When MgZr3Zn4 [I4/mmm] is calculated with r2SCAN, the elastic constant C11 is 179 GPa, the elastic constant C12 is 35.8 GPa, the elastic constant C13 is 87.9 GPa, the elastic constant C33 is 126 GPa, the elastic constant C44 is 78.1 GPa and the elastic constant C66 is 29.8 GPa.

We ran HSE06 on Ca3Mg2Cu2As4 [P-3m1, No. 164] (on the lattice of Sr3Mg2Cu2As4) and found that its frequency of the lowest Γ-point optical mode (negative values denote imaginary frequencies) is 49.50 1/cm.

We ran HSE06 on Tl2Ti4(NO4)(PO4)5 [C2, No. 5] and found that its computed min. direct gap is 3.97 eV, its computed band gap with SOC is 3.94 eV, its density is 4.16 g cm⁻³ and its ΔE vs. competing phases is 83 meV/atom.

We ran r2SCAN on Be5Pt [F-43m, No. 216] (+3.38% shear strain between [001] and [110]) and found that its frequency of the lowest Γ-point optical mode (negative values denote imaginary frequencies) is 269.3 1/cm.

When F on S's site in Cu2MgSiTe3S [Cm] is calculated with HSE06, the trap level Et − Ev (1+/1-) is 0.90 eV and the trap depth Ec − Et (1+/1-) is 0.82 eV.

We ran r2SCAN on La3Pd3Ga8 [Immm, No. 71] and found that its 5d-projected local density of states at the Fermi level per eV per lanthanum atom is 0.76, its 4f-projected local density of states at the Fermi level per eV per lanthanum atom is 0.054, its 4d-projected local density of states at the Fermi level per eV per palladium atom is 0.22, its 4s-projected local density of states at the Fermi level per eV per gallium atom is 0.047 and its 4p-projected local density of states at the Fermi level per eV per gallium atom is 0.24.

We ran PBEsol on MnP-type IrSi [Pnma, No. 62] (+0.5% biaxial strain in the (001) plane) and found that its density of states within about 0.2 eV of the Fermi energy is 0.438 states/eV per atom, its strain-induced change in total energy is 0.732 meV/atom and its average in-plane stress (tensile positive) is 1.829 GPa.

We ran r2SCAN on ErV2Al20 [Fd-3m, No. 227] (remark: without LO-TO splitting) and found that its highest Γ-point phonon frequency is 442 1/cm.

We ran r2SCAN+U and HSE06 on K2MnF5·H2O [P21/m] and found that its highest infrared-active longitudinal optical mode frequency is 3613 1/cm.

When HgMn6Te7 [I-4m2, No. 119] is calculated with r2SCAN, the average volume per atom is 32.8 Å3/atom.

When C2H3BF4LiN [P21/c, No. 14] is calculated with r2SCAN+rVV10, the size of the B NMR quadrupolar coupling CQ is 0.375 MHz, the frequency of the uppermost B NQR line is 0.189 MHz, the electric field gradient (EFG) Vzz at nitrogen nuclei is -6.64 ×10²¹ V/m², the EFG asymmetry (N) is 0.01, the size of the N NMR quadrupolar coupling CQ is 3.28 MHz and the frequency of the uppermost N NQR line is 2.47 MHz.

When Al4SnSb2Te [I-4, No. 82] is calculated with r2SCAN+rVV10, the rigidity modulus is 29 GPa and the tensile modulus is 74 GPa.

We ran r2SCAN on CsCuFe2Se4 [Ccc2, No. 37] and found that its average volume per atom is 30.2 Å3/atom.

When Ba4US6 [R-3c, No. 167] is calculated with r2SCAN+rVV10 shifted to the HSE06 gap, the RI (long-wavelength limit) is 2.15, the ε_inf is 4.61, the real part of the complex refractive index at 589 nm is 2.23, the optical anisotropy Δn in the long-wavelength limit is 0.042, the double refraction for 589 nm light is 0.058 and the Abbe coefficient is 17.

We ran r2SCAN+U on ZnCoGeO4 [P4122, No. 91] and found that its spacing between the uppermost valence band and the next one of like spin is 0.00 eV.

We ran MS-PBEl on TiIrAl [P-62m] and found that its density of states within about 0.2 eV of the Fermi energy is 0.295 states/eV per atom.

When Ti3Mn2Cu [P4/mmm] is calculated with r2SCAN, the computed E_gap is 0.00 eV.

We ran r2SCAN+rVV10 on Ti3Mo2 [I4/mmm, No. 139] and found that its heat of formation is -0.02 eV per atom.

When orthorhombic RuP2(101) on top of loellingite FeAs2(101) is calculated with r2SCAN+rVV10 with HSE06 band edges, the ΔEv (film relative to the substrate) is 0.0315 eV and the ΔEc (film relative to the substrate) is -0.246 eV.

We ran r2SCAN+rVV10 on the Ir(111)–OsB2(210) (ruthenium diboride type) interface and found that its work of separation is 3.99 J m-2, its W_adh (upper limit 2 × metal surface energy) is 3.99 J m-2, its contact angle θ is 68 ° and its interface distance d_int is 1.55 Å.

We ran r2SCAN on chalcopyrite GaAlP2 (temperature: 300, grain: 20) and found that its κph ∥ c (300 K, BTE, r2SCAN) is 46.58 W m-1 K-1.

We ran r2SCAN on Ca2Au3Ga5 [Ibam] and found that its ⟨V_Bader⟩(Ca) is 14.4 Å^3, its ⟨V_Bader⟩(Au) is 27.2 Å^3 and its ⟨V_Bader⟩(Ga) is 17.9 Å^3.

We ran r2SCAN on the (110) surface of LiGaS2 [Pna21] (remark: may be polar) and found that its E_surf is 0.62 J m-2.

When O substituting for N (ON) in InGaN2 [Pmc21, No. 26] (site 2b at 0.5 0.36 0.14, in equilibrium with the phases into which the crystal would decompose) is calculated with r2SCAN with HSE06 band edges (remark: further charges may be stable), the E_f(q = +1, EF = E_VBM) is -1.32 eV and the E_f(q = 0, EF = E_VBM) is 0.25 eV.

We ran r2SCAN+rVV10 on C7H5N3O [P21/c] and found that its E_above_hull is 383 meV/atom, its cohesive energy per atom is 5.12 eV per atom and its density is 1.52 g cm⁻³.

When Ti4Co3Rh [R-3m, No. 166] is calculated with r2SCAN, the average partial charge on titanium by Bader partitioning is 1.36 e, the average partial charge on cobalt by Bader partitioning is -1.18 e and the average partial charge on rhodium by Bader partitioning is -1.88 e.

When Sn3Ge2Te6 [R-3m, No. 166] is calculated with r2SCAN+rVV10, the number of electrons in occupied 5s states per Sn atom is 1.7, the occupied Sn 5s band center relative to the Fermi level is -6.47 eV, the number of electrons in occupied 5p states per Sn atom is 2.1, the number of electrons in occupied 4s states per Ge atom is 1.8, the occupied Ge 4s band center relative to the Fermi level is -7.42 eV and the number of electrons in occupied 4p states per Ge atom is 2.3.

We ran HSE06+D3(BJ) on Sn2S2SeTe [P3m1, No. 156] and found that its frequency of the lowest Γ-point optical mode (negative values denote imaginary frequencies) is 30.11 1/cm.

We ran r2SCAN on Cr2MnGe [Fm-3m, No. 225] (no spin) and found that its density is 8.24 g cm⁻³, its cohesive energy per atom is 3.10 eV per atom and its electronic DOS g(EF) is 1.751 per eV per atom.

We ran r2SCAN on the Er/Ga2AsP(110) metal-semiconductor junction and found that its interfacial energy is -2.57 J m-2.

When Ba3CrO6 [Cmc21, No. 36] is calculated with r2SCAN (remark: signs depend on the cell's orientation), the r33 (electronic contribution) is 7.62 pm/V, the r51 (electronic contribution) is -4.38 pm/V, the r13 (electronic contribution) is -5.10 pm/V, the r42 (electronic contribution) is -0.55 pm/V and the r23 (electronic contribution) is -0.69 pm/V.

When Ca8Ag2Ga [C2/m] is calculated with r2SCAN, the E_above_hull is 46 meV/atom, the cohesive energy per atom is 2.49 eV per atom and the density is 2.86 g cm⁻³.